At the r2SCAN+U level, Mn3Nb6O11 (No. 164) (T/K = 600) shows a lattice thermal conductivity (a) of 5.9 W/(m K), a lattice thermal conductivity (b) of 5.9 W/(m K) and a lattice thermal conductivity (c) of 5.0 W/(m K). According to r2SCAN+U, Sr2NiTeO6 (P21/c) (at 300 K) has a lattice thermal conductivity (a) of 2.4 W/(m K), a lattice thermal conductivity (b) of 2.5 W/(m K) and a lattice thermal conductivity (c) of 2.2 W/(m K).